Simulation summary

With r2SCAN, we obtain for Co2Ru5 (space group C2/m) a volume of the unit cell of 1793 Å³, a number of formula units Z of 20 and a volume per atom of 12.81 Å³.
Calculations on TaMo3Se8 (space group Pmm2) with GFN1-xTB (tight binding) yield a unit-cell volume of 234.0 Å³ and a number of atoms in the cell of 12.
With r2SCAN+rVV10, we obtain for Sr2BiI (space group R-3m) a unit cell volume (hexagonal axes) of 483.2 Å³, a number of atoms in the cell of 12 and a volume per atom of 40.27 Å³.
Calculations on SnMo2O8 (space group P-3m1) with HSE06 yield a unit-cell volume (11 atoms) of 188.8 Å³ and a volume per atom of 17.16 Å³.
With LDA, we obtain for NbPt2Se6 (space group C2/m) a conventional cell volume (18 atoms) of 371.8 Å³ and a volume per atom of 20.65 Å³.
Calculations on TiSi2O6 (space group C2/c) with PET-MAD-S 1.6 (machine-learned potential) yield a cell volume V of 420.2 Å³, a number of formula units Z of 4 and a volume per atom of 11.67 Å³.
With HSE06, we obtain for V3Zn6AlGa2 (space group C2/m) a volume of the conventional unit cell (24 atoms) of 333.8 Å³.
Calculations on Ba2ZrTiO6 (space group Fm-3m) with r2SCAN yield a unit cell volume (40 atoms) of 549.4 Å³ and a volume per atom of 13.74 Å³.